Q: What does LDA+SOC give for L12 MnPt3 [Pm-3m]?
A: The total magnetic moment is 4.07 μB/formula unit.